Computed values

## SnSiC2 (Imm2)
r²SCAN results
unit cell volume: 222.5 Å³
number of formula units Z: 4
volume per atom: 13.90 Å³

## Ga2ScO2 (R-3m)
r²SCAN results
conventional cell volume (hexagonal axes, Z = 3): 226.5 Å³

## BiCuC2O6 (P21)
r2SCAN+rVV10 results
cell volume V: 244.2 Å³
number of atoms in the cell: 20
volume per atom: 12.21 Å³

## C13H10Cl5NO (P-1)
r2SCAN+rVV10 results
conventional cell volume: 711.6 Å³
number of atoms in the cell: 60